Computed values

SrCdBiH in P3m1 / r²SCAN / cell volume V (4 atoms) 100.9 Å³